First-principles data

Cu₂PtBr₆ (R3̄)
functional: HSE06
computed monolayer band gap: 1.83 eV

ZnS₂O₆F₂ (P3̄)
functional: r2SCAN+rVV10
computed monolayer band gap: 6.18 eV
computed minimum direct band gap of the monolayer: 6.96 eV

ZrGeSeS3 (Cmc21)
functional: HSE06
computed monolayer band gap: 1.59 eV

In₂CrTe₄ (P3̄m1)
functional: r2SCAN+rVV10
computed monolayer band gap: 0.00 eV
computed single-layer bandgap for one spin direction: 1.30 eV

RuTe₂ (C2/m)
functional: HSE06
computed monolayer band gap: 1.25 eV

NbSeS (R3m)
functional: HSE06
computed monolayer band gap: 0.72 eV

BeTe (P-3m1)
functional: HSE06
computed monolayer band gap: 2.70 eV